Formula	Symmetry	Case	Functional	Theoretical electronic band gap [eV]
MoSiO4(1 0 0) surface	Cmmm	12.7 Å thick film	DFT (PBEsol)	0.00
IrCaRbH6	P3m1	-	hybrid DFT (HSE06)	4.59